Computed values

Formula; Space group; System; Functional; Cubic anharmonic force as a percentage of the harmonic force at classical thermal displacements; Percentage contribution of four-phonon processes to the scattering of heat-carrying phonons; Coherence contribution to lattice thermal conductivity in percent
BaY2S4; Cmcm, No. 63; temp. 300 K; r²SCAN+rVV10; 18; 11; 5
La3CuSnS7; P63, No. 173; temp. 600 K; DFT-r2SCAN; 27; 12; 21
ScSe2; C2/m; at 300 K; DFT-r2SCAN; 20; 8; 2